Computed values

orthorhombic ordered PtGe0.25Si0.75 [Cmc2_1] by r2SCAN meta-GGA -> conventional cell volume 494.2 Å³, number of atoms in the cell 32
rhombohedral SnCr2NiO6 [R3] by DFT (PBEsol) -> conventional cell volume (hexagonal axes) 305.5 Å³, number of atoms in the cell 30
defect chalcopyrite zinc aluminum telluride by DFT-LDA -> conventional cell volume 403.6 Å³, number of atoms in the cell 14
Fe2NbV3(PO4)6 [P1] by r2SCAN+U -> conventional cell volume 446.0 Å³, number of atoms in the cell 36
HgTe [F-43m] by MS2 -> conventional cell volume (Z = 4) 274.3 Å³
orthorhombic Mg3CdTe4 [Pmm2] by SG4 -> conventional cell volume 267.9 Å³, number of formula units Z 1, volume per atom 33.48 Å³
MnFe2Ni [Pmmm] by MEAM (force field) -> conventional cell volume 47.28 Å³, number of atoms in the cell 4, volume per atom 11.82 Å³
orthorhombic Ta5BiAg5LiCs12Te24 [F222] by r2SCAN meta-GGA -> conventional cell volume 8141 Å³, number of atoms in the cell 192
Cu2MnHfS4 [Fmm2] by HISS -> conventional cell volume 666.3 Å³, number of atoms in the cell 32
tetragonal GaCuBr4 [P-42c] by r2SCAN+rVV10 -> conventional cell volume (12 atoms) 335.4 Å³, volume per atom 27.95 Å³
hexagonal Sn6Ag3Ba2 [P-62m] by r2SCAN meta-GGA -> conventional cell volume 312.5 Å³, number of atoms in the cell 11
monoclinic potassium chlorostannate by r2SCAN meta-GGA -> conventional cell volume 509.0 Å³, number of formula units Z 2
tetragonal Ir2Cs3Ge2 [I4/mmm] by r2SCAN+rVV10 -> conventional cell volume 590.5 Å³, number of formula units Z 2
LiTl2RhBr6 [P-3m1] by r2SCAN+rVV10 -> conventional cell volume 278.3 Å³, number of formula units Z 1
PbY2Te4 [C2/m] by r2SCAN+rVV10 -> conventional cell volume 503.6 Å³, number of atoms in the cell 14, volume per atom 35.97 Å³
tetragonal Ga2AuZr [P4/mmm] by PET-MAD-S 1.6 (machine-learned potential) -> conventional cell volume 69.69 Å³, number of atoms in the cell 4
trigonal Sc2KBr6 [P-31m] by r2SCAN meta-GGA -> conventional cell volume 303.9 Å³, number of formula units Z 1, volume per atom 33.77 Å³
rhombohedral CaGeS2O8 [R-3m] by HSE06 hybrid DFT -> conventional cell volume (hexagonal axes, Z = 3) 448.9 Å³, volume per atom 12.47 Å³
tetragonal VTlCs2Se4 [I-42m] by r2SCANh -> conventional cell volume (16 atoms) 575.5 Å³
monoclinic Ga2InSe3 [C2/m] by PBEsol+D3(BJ) -> conventional cell volume (24 atoms) 592.0 Å³
trigonal NbTiN2 [P-3m1] by r2SCAN meta-GGA -> conventional cell volume 80.70 Å³, number of atoms in the cell 8, volume per atom 10.09 Å³
tetragonal Fe4ZrSi2 [P4_2/mnm] by HSE06 hybrid DFT (remark: doubtful) -> conventional cell volume 196.1 Å³, number of formula units Z 2
cubic RhVNb6 [Pm-3] by r2SCAN meta-GGA -> conventional cell volume (8 atoms) 137.5 Å³, volume per atom 17.19 Å³
monoclinic Ti2VO6H [P2_1/c] by r2SCAN+U -> conventional cell volume (Z = 4) 390.0 Å³